First-principles data

## orthorhombic V2Si(100) surface (space group Pnma), outermost layer Si, subsurface V
DFT (r2SCAN) results
azimuthally averaged tensile surface stress: 2.5 N/m